{"formula": "TaNbW2B4", "sg": "Pmm2, orthorhombic", "xc": "r2SCAN", "shear modulus [GPa]": 212, "Young's modulus [GPa]": 523, "Poisson ratio": 0.23, "density [g/cm³]": 13.2, "hydrostatic bulk modulus [GPa]": 322, "universal anisotropy index": 0.13}
{"formula": "P-3m1 BaMg2As2(0001) on I-42d MgSiAs2(100)", "xc": "r2SCAN+rVV10", "work of separation [J/m²]": 1.24, "shortest distance across [Å]": 2.28, "interface dipole [eV]": -1.05}
{"formula": "ZrTi5S8", "sg": "Cmmm, orthorhombic", "xc": "OFR2", "density of states within about 0.4 eV of the Fermi level [states/eV per atom]": 0.704}
{"formula": "LaInTeO6", "sg": "P-31c, trigonal", "case": "at 300 K", "xc": "r2SCAN", "frequency below which heat is carried in 100 nm grains (50%) [cm-1]": 66, "frequency below which heat is carried in 100 nm grains (90%) [cm-1]": 231}
{"formula": "MgTi5Ga3", "sg": "P6_3/mcm, hexagonal", "case": "(10-10) facet", "xc": "r2SCAN", "remark": "on the Ti2Ga side of (10−10), nearest to Ti", "barrier to splitting adsorbed H2O in r2SCAN [eV]": 0.22, "transition-state energy for splitting H2O in r2SCAN [eV]": -0.603}
{"formula": "In2AlGaS4", "sg": "Cm", "case": "-0.5% biaxial strain in the (010) plane", "xc": "DD-r2SCANH", "computed band gap [eV]": 1.71}
{"formula": "ZrNiCd", "sg": "Cmcm, orthorhombic", "xc": "r2SCAN", "unscreened plasma energy of free electrons [eV]": 4.17, "least unscreened plasma energy over polarisations [eV]": 2.01, "lowest plasmon [eV]": 12.76, "plasmonic quality −ε1/ε2 at 633 nm": 0.01, "sunlight absorbed by an opaque piece [%]": 41, "daylight through a 10 nm film [%]": 20}
{"formula": "NaBiCoF6", "sg": "P-31c, trigonal", "xc": "HSE06", "computed band gap [eV]": 4.96}